hexagonal Mo3Mg2O8 in P6_3mc, n-type carriers
functional: HSE06 with spin–orbit coupling
remark: The electrons are so heavy that they may hop rather than move in bands, which the calculation assumes
Seebeck coefficient at 300 K (doping 1e+18 per cm³): -794 μV/K
Seebeck coefficient at 300 K (doping 1e+19 per cm³): -596 μV/K
Seebeck coefficient at 300 K (doping 1e+20 per cm³): -397 μV/K
Seebeck coefficient at 300 K (doping 1e+21 per cm³): -197 μV/K

monoclinic Mn2U2C3 in C2/m
functional: r²SCAN
sizes of spin moments (with spin-orbit coupling, Mn): 1.78 μB

orthorhombic Al2NP in Pmn2_1, (001) in-plane biaxial strain of +1.5%
functional: rMS-RPBEl
calculated band gap: 0.49 eV

orthorhombic AgRb2Sb in Cmcm
functional: r2SCAN+rVV10
mean Bader basin volume (Rb): 31.3 Å³
mean Bader basin volume (Ag): 34.4 Å³
mean Bader basin volume (Sb): 50.3 Å³

cubic MoAl6Cd4O16 in I-43m, oxygen monovacancy (V_O), Wyckoff position 24g (0.14, 0.14, 0.57)
functional: r2SCAN with HSE06 band edges
remark: further charges may be stable
unpaired electrons (charge +2): 0.00
unpaired electrons (charge +1): 1
unpaired electrons (charge 0): 0.00

K3NaAu2As2 in Pm
functional: AM05
remark: doubtful: it includes the strain energy of another functional's geometry
energy of formation: -0.47 eV/atom

CeAg3Cl7 in Cm
functional: r2SCAN+rVV10
electron density of states mass: 30 m_e
effective density of conduction states at 300 K: 4e+21 per cm³
distance to the next conduction band: 0.05 eV
hole mass: 3.7 m_e
hole density of states mass: 3.7 m_e
effective density of valence states at 300 K: 1.8e+20 per cm³

orthorhombic GaFeCsF6 in Imma
functional: HSE06
sizes of the largest moments within atomic spheres (Fe): 3.46 μB

β-lithium antimonide, (001) in-plane biaxial strain of +3%
functional: PBE0
calculated band gap: 1.54 eV
experiment: unstrained Li3Sb (β, Fm-3m): band gap 1.25 eV

Fm-3m NbN (100)/Fm-3m CoSi2 (111)
functional: r2SCAN+rVV10
work of separation: 2.52 J/m²
shortest distance across: 1.85 Å
contact potential: -2.27 eV

In4As3Se in I-42m
functional: r2SCAN+rVV10
elastic constant (C11): 63.0 GPa
elastic constant (C12): 43.6 GPa
elastic constant (C13): 44.2 GPa
elastic constant (C33): 66.0 GPa
elastic constant (C44): 11.5 GPa
elastic constant (C66): 13.9 GPa

Co2PdNi2 in R-3m, (10-11) surface, 4.4 Å film
functional: r²SCAN
work function: 4.55 eV